First-principles data

According to r²SCAN, SrLaAlO4 [I4mm] has a nearest-neighbour bond length d(Al–O) of 1.89 Å, a nearest-neighbour bond length d(La–O) of 2.45 Å and a nearest-neighbour bond length d(Sr–O) of 2.47 Å. At the r²SCAN level, SrYPd2P2 [P-3m1, no. 164] shows a nearest-neighbour bond length d(Pd–P) of 2.40 Å, a nearest-neighbour bond length d(Y–P) of 3.04 Å and a nearest-neighbour bond length d(Sr–Pd) of 3.25 Å. At the r²SCAN+rVV10 level, NdOI [P4/nmm] shows a nearest-neighbour bond length d(Nd–O) of 2.34 Å and a nearest-neighbour bond length d(Nd–I) of 3.43 Å. According to r²SCAN, YbPdF6 [R-3] has a nearest-neighbour bond length d(Pd–F) of 2.02 Å and a nearest-neighbour bond length d(Yb–F) of 2.15 Å.